When MgCN2 (I-4m2, No. 119) is calculated with LDA, the wavenumber of the lowest-lying optical phonon at the Brillouin zone centre (negative if imaginary) is 167.4 1/cm, the average high-frequency dielectric constant is 2.894, the mean long-wavelength refractive index is 1.701 and the double refraction (ne − no) is 0.457. We ran PET-OMat-S (machine-learned potential) on TiCuSi2 (P4/nmm, No. 129) and found that its wavenumber of the lowest-lying optical phonon at the Brillouin zone centre (negative if imaginary) is 140.3 1/cm. When LiAlS2 (I-42d, No. 122) is calculated with vdW-DF3-opt1, the wavenumber of the lowest-lying optical phonon at the Brillouin zone centre (negative if imaginary) is 129.1 1/cm. When stannite-type Cu2ZnGeTe4 (uniaxially strained by -1.5% along [100]) is calculated with PET-MAD-S 1.6 (machine-learned potential), the wavenumber of the lowest-lying optical phonon at the Brillouin zone centre (negative if imaginary) is 59.18 1/cm. We ran HSE06+D3(BJ) on ordered In0.75Ga0.25Se0.5S0.5 (R3m, No. 160) and found that its wavenumber of the lowest-lying optical phonon at the Brillouin zone centre (negative if imaginary) is 23.59 1/cm. When VPd2Pt (P4/mmm) (-2.4% biaxial strain in the (100) plane) is calculated with HSE06 (remark: doubtful: the cells may be in different spin or electronic states, so their differences needn't come from the stated change), the wavenumber of the lowest-lying optical phonon at the Brillouin zone centre (negative if imaginary) is 104.9 1/cm. When Ca2LaNbO6 (R3, No. 146) ((0001) plane strained biaxially by +2%) is calculated with PBEsol, the wavenumber of the lowest-lying optical phonon at the Brillouin zone centre (negative if imaginary) is 131.5 1/cm, the average high-frequency dielectric constant is 4.555, the mean long-wavelength refractive index is 2.134 and the double refraction (ne − no) is -0.068. We ran r2SCAN on FeCoNi2 (P4/mmm, No. 123) ((001) plane strained biaxially by +1%) and found that its wavenumber of the lowest-lying optical phonon at the Brillouin zone centre (negative if imaginary) is 198.1 1/cm.